Calculated properties

Calculations on BaSn2 (P6/mmm) with RPA@r2SCAN yield an energy of formation of -0.6 eV per atom.

Calculations on Y4GaAl12 (Im-3m) with DFT (r2SCAN) yield a bulk modulus of 74 GPa.

Calculations on LaMg2In3 (P63/mmc) with DFT (r2SCAN) yield a quadrupole coupling size (Mg) of 3.39 MHz and a highest NQR line (Mg) of 1.02 MHz.

Calculations on C6H4N2O10Zn (C2/c) with r2SCAN+rVV10 yield an electrons per atom (filled shells, N 2p) of 1.9, a band centre from the valence band top (filled shells, N 2p) of -7.74 eV, an electrons per atom (filled shells, H 1s) of 0.3 and a band centre from the valence band top (filled shells, H 1s) of -7.40 eV.

With hybrid DFT (HSE06), we obtain for trigonal KLa₂SbTe₂ (P-3m1) a computed least direct gap of 1.67 eV and a computed band gap with spin-orbit coupling of 0.78 eV.

With DFT (r2SCAN), we obtain for tetragonal Mn₂Pd₉In (P4/mmm) a mean Bader charge (Mn) of 0.97 e, a mean Bader charge (Pd) of -0.31 e and a mean Bader charge (In) of 0.84 e.

With hybrid DFT (HSE06), we obtain for the (11-1) surface plane of monoclinic Be₂Ge₂As₃P (C2) (GeAs termination above BeAs, from the bulk band edges) a surface ionization energy of 5.5 eV.

With DFT (r2SCAN), we obtain for YIrH3 (Cmcm) a field gradient Vzz (Y) of 3.20 ×10²¹ V/m² and a field gradient's asymmetry (Y) of 0.63.

Calculations on the (10-14) surface of MgPdO3 (R3c) (ending in half a plane of O over O and Pd, from the bulk band edges) with DFT (r2SCAN) yield a surface electron affinity of 6.0 eV.

With hybrid DFT (HSE06), we obtain for a neutral S vacancy (site 6 of 7) in monoclinic Mg₄Zn₄S₇Se (Pm) (32-atom simulation cell, with respect to the elemental phases) a defect formation energy of 4.3 eV.

Calculations on C18H12Br4 (P-1) (-1.2% biaxial strain in the (001) plane) with r2SCAN+D3(BJ) yield a volume of 12 Å³ per atom.

Calculations on orthorhombic TaWB₂ (Amm2) with DFT (r2SCAN) yield a states at the Fermi level per eV per atom of its element (Ta 5d) of 0.52, a states at the Fermi level per eV per atom of its element (W 5d) of 0.57 and a states at the Fermi level per eV per atom of its element (B 2p) of 0.088.

With r2SCAN+rVV10 with HSE06 band edges, we obtain for a Pr atom occupying a Zn lattice site in orthorhombic MgZnSe₂ (Pmn2₁) (remark: 4f levels left out) a transition level above valence band (+1/0) of 2.92 eV, a transition level below conduction band (+1/0) of 0.09 eV, a transition level above valence band (0/-1) of 3.01 eV and a transition level below conduction band (0/-1) of 0.00 eV.

Calculations on tetragonal Ga₄Al₂P₃As₃ (P-4m2) with LAK (remark: doubtful: it includes the strain energy of another functional's geometry) yield an energy of formation of -0.6 eV per atom.

Calculations on tetragonal In₄GeBi₂Te (I-42m) with DFT-PBEsol yield a shear modulus (Hill average) of 16.27 GPa, a Young's modulus (Hill average) of 42.76 GPa, an elastic constant C11 of 52.41 GPa, an elastic constant C12 of 31.35 GPa, an elastic constant C13 of 30.95 GPa and an elastic constant C33 of 53.76 GPa.

With r2SCAN+rVV10 and r2SCAN, we obtain for SrAs (P-6m2) an elastic constant (C11) of 85.1 GPa, an elastic constant (C12) of 38.4 GPa, an elastic constant (C13) of 14.8 GPa, an elastic constant (C33) of 79.5 GPa and an elastic constant (C44) of 25.4 GPa.

With DFT-PBE, we obtain for D022 NbAl₃ an energy of formation of -0.4 eV per atom.

With r2SCAN+rVV10, we obtain for tetragonal Y₂CuSb₄ (P-4m2) a colour CIELAB (L*) of 72, a colour CIELAB (a*) of 3, a colour CIELAB (b*) of 2 and a colour CIELAB (C*) of 3.

Calculations on orthorhombic NbCo (Pnma) with r2SCAN + spin-orbit coupling yield an orbital moments (spins along b, Co) of 0.049 μB, an orbital moments (spins along a, Nb) of -0.002 μB and an orbital moments (spins along a, Co) of 0.041 μB.

Calculations on monoclinic NaGd₂OsO₆ (P2₁/c) with DFT (r2SCAN) yield a mean electron mass of 4.90 electron masses.

With DFT (r2SCAN), we obtain for cubic ScZnIn (F-43m) a lattice constant a of 6.343 Å, a density of 5.860 g/cm³ and a mean distance to the nearest neighbour of 2.747 Å.

Calculations on cubic AlP with hybrid DFT (HSE06) yield a computed least direct gap of 4.20 eV. Measurements on it find a smallest direct gap of 3.6 eV (298 K).

With r2SCAN+D3(BJ), we obtain for monoclinic C₆N₄ (P2₁/c) (at p = 4 GPa) a computed smallest direct gap of 1.834 eV.

Calculations on LiSrEuPoO6 (Pc) with DFT (r2SCAN) yield a site moments (Eu) of 5.97 μB.

Calculations on triclinic As₁₄Au₂Te₁₉ (P1) (two solute atoms near each other) with hybrid DFT (HSE06) yield a computed gap between filled and empty levels of 0.000 eV.

With revPBE, we obtain for SrGa2S4 (Fddd) a volume of 25 Å³ per atom.

Calculations on tetragonal Mn₆Sn₂CN (P4/mmm) with DFT (r2SCAN) yield an electrons per atom (filled shells, C 2p) of 3.7, a band centre from the Fermi level (filled shells, C 2p) of -4.43 eV, an electrons per atom (filled shells, N 2p) of 4.4 and a band centre from the Fermi level (filled shells, N 2p) of -5.81 eV.

With r2SCAN with HSE06 band edges, we obtain for interstitial S in La2SnS5 (Pbam) (in the growth that favours it most) (remark: further charges may be stable) a formation energy with Fermi level at valence band top (charge 0) of 2.07 eV.

Calculations on orthorhombic Rb₂SrInSb₂ (Ibam) with r2SCAN+rVV10 yield a mean Bader charge (Rb) of 0.72 e, a mean Bader charge (Sr) of 1.30 e, a mean Bader charge (In) of 0.18 e and a mean Bader charge (Sb) of -1.47 e.

Calculations on NaAgZn2Cl6 (C2/c) with hybrid DFT (HSE06) yield a computed band gap of 4.2 eV.

With DFT (r2SCAN), we obtain for triclinic Y₁₃Mg₂ (P-1) an elastic constant (C44) of 21.7 GPa, an elastic constant (C55) of 22.4 GPa, an elastic constant (C66) of 29.7 GPa, an elastic constant (C14) of 1.5 GPa, an elastic constant (C15) of -12.2 GPa and an elastic constant (C16) of 3.7 GPa.

Calculations on tetragonal MgYLu₂O (P4/mmm) with MACE-MPA-0 (machine-learned potential) yield a lowest optical phonon at the zone centre (negative if imaginary) of 81.35 cm⁻¹.